{"formula": "C49 TiSi2", "sg": "Cmcm", "xc": "r2SCAN+SOC", "unit cell volume [Å³]": 170.0, "number of formula units Z": 4}
{"formula": "CoNiGa2", "sg": "P4/mmm, tetragonal", "xc": "DFT (PBEsol)", "volume of the unit cell [Å³]": 46.79, "number of formula units Z": 1}
{"formula": "ordered Hg0.5Zn0.5S", "sg": "I-42d, tetragonal", "xc": "vdW-DF-cx", "unit cell volume (16 atoms) [Å³]": 366.6, "volume per atom [Å³]": 22.91}
{"formula": "Pd5AgSn3", "sg": "P63/mcm, hexagonal", "xc": "r2SCAN meta-GGA", "unit cell volume [Å³]": 308.5, "number of formula units Z": 2}
{"formula": "GaAl2Sb3", "sg": "P3m1, trigonal", "xc": "PET-OMAD-S (machine-learned potential)", "cell volume V [Å³]": 173.6, "number of atoms in the cell": 6}
{"formula": "KMgAsO4", "sg": "Pna21", "xc": "r2SCAN meta-GGA", "volume of the conventional unit cell (Z = 4) [Å³]": 444.1}
{"formula": "B2 VRu", "xc": "DFT (PBEsol)", "cell volume [Å³]": 26.33, "number of atoms in the cell": 2}
{"formula": "Mn2Ag3", "sg": "I4/mmm, tetragonal", "xc": "DFT (PBEsol)", "remark": "not the ground state", "conventional cell volume [Å³]": 158.4, "number of atoms in the cell": 10, "volume per atom [Å³]": 15.84}
{"formula": "BaPdPbBi", "sg": "Cmcm, orthorhombic", "xc": "r2SCAN+rVV10", "conventional cell volume (16 atoms) [Å³]": 483.5, "volume per atom [Å³]": 30.22}
{"formula": "InOs2O6", "sg": "P42/mnm, tetragonal", "xc": "r2SCAN meta-GGA", "conventional cell volume (18 atoms) [Å³]": 205.7}
{"formula": "CuAlSnS4", "sg": "I-4, tetragonal", "xc": "r2SCAN meta-GGA", "unit cell volume [Å³]": 304.2, "number of atoms in the cell": 14}
{"formula": "Rh4SnAs3", "sg": "Pm", "xc": "r2SCAN meta-GGA", "cell volume V (Z = 1) [Å³]": 130.2}
{"formula": "TiWSi", "sg": "Pnma, orthorhombic", "xc": "r2SCAN meta-GGA", "unit cell volume [Å³]": 181.9, "number of formula units Z": 4}
{"formula": "Tl2Ni3F8", "sg": "R-3m", "xc": "r2SCAN+U", "cell volume (hexagonal axes, Z = 3) [Å³]": 631.8}
{"formula": "ZrPdAuIn", "sg": "F-43m, cubic", "xc": "TM", "cell volume V [Å³]": 292.9, "number of atoms in the cell": 16}
{"formula": "dolerophanite (copper oxysulfate)", "xc": "optB88-vdW", "unit cell volume (Z = 4) [Å³]": 388.5}
{"formula": "SrLa2Co", "sg": "R3m, rhombohedral", "xc": "r2SCAN meta-GGA", "conventional cell volume (hexagonal axes, 12 atoms) [Å³]": 441.1}
{"formula": "Ba2PI", "sg": "R-3m", "xc": "r2SCAN+rVV10", "unit cell volume (hexagonal axes) [Å³]": 478.8, "number of formula units Z": 3, "volume per atom [Å³]": 39.90}
{"formula": "La5Os2Si2Sb2O3Br", "sg": "Amm2, orthorhombic", "xc": "r2SCAN+rVV10", "volume of the unit cell (60 atoms) [Å³]": 1322}
{"formula": "Mg2NiCo2O5", "sg": "Immm, orthorhombic", "xc": "r2SCAN+U", "unit cell volume (Z = 2) [Å³]": 188.0}
{"formula": "AuAg2Sb", "sg": "P-3m1, trigonal", "xc": "r2SCAN meta-GGA", "volume of the conventional unit cell (4 atoms) [Å³]": 80.09, "volume per atom [Å³]": 20.02}
{"formula": "ordered W0.25Mo0.75Te0.5Se1.5", "sg": "P-6m2, hexagonal", "xc": "r2SCAN+rVV10", "conventional cell volume [Å³]": 261.7, "number of atoms in the cell": 12, "volume per atom [Å³]": 21.81}
{"formula": "rhombohedral Sb", "sg": "R-3m", "xc": "DFT (PBE)", "unit cell volume (hexagonal axes) [Å³]": 191.6, "number of atoms in the cell": 6}
{"formula": "Ca7Nb8O24", "sg": "Pm, monoclinic", "xc": "r2SCAN meta-GGA", "conventional cell volume [Å³]": 484.0, "number of atoms in the cell": 39}
{"formula": "K2WO2F4", "sg": "C2/m, monoclinic", "xc": "SCAN+rVV10", "unit-cell volume [Å³]": 261.4, "number of atoms in the cell": 18}
{"formula": "AgCuCdSiTe4", "sg": "I-4, tetragonal", "xc": "r2SCAN meta-GGA", "volume of the unit cell (16 atoms) [Å³]": 474.9}
{"formula": "CaAuAs", "sg": "P-62m, hexagonal", "xc": "DFT (PBEsol)", "unit cell volume (9 atoms) [Å³]": 183.9}
{"formula": "NbVRu", "sg": "Cm, monoclinic", "xc": "DFT (PBEsol)", "volume of the conventional unit cell [Å³]": 87.72, "number of formula units Z": 2}
{"formula": "ordered Sn0.75Ge0.25SSe", "sg": "P-3m1, trigonal", "xc": "vdW-DF", "unit cell volume (12 atoms) [Å³]": 322.8}
{"formula": "Na2CaCrRe2B9P15", "sg": "Cm", "xc": "HSE06 hybrid DFT", "unit-cell volume (60 atoms) [Å³]": 816.0, "volume per atom [Å³]": 13.60}
{"formula": "Rb2Sb4O7", "sg": "P-1, triclinic", "xc": "r2SCAN meta-GGA", "unit cell volume (Z = 2) [Å³]": 511.7}
{"formula": "Ga5Al3Bi8", "sg": "R3m, rhombohedral", "xc": "PET-OMAD-S (machine-learned potential)", "conventional cell volume (hexagonal axes) [Å³]": 1527, "number of formula units Z": 3}